According to r2SCAN, SiC3 [Imm2] has a cell volume of 129.5 Å³ and a number of formula units Z of 4.